First-principles data

r2SCAN+rVV10 run on Pb0.745Sr0.255S in Fm-3m, random alloy finished: heat of mixing = 2.7 meV per atom, symmetric Margules parameter W = 0.029 eV per shared site, volumetric mass density = 6.53 g cm⁻³, excess volume over the linear Vegard interpolation between end members = 0.3 %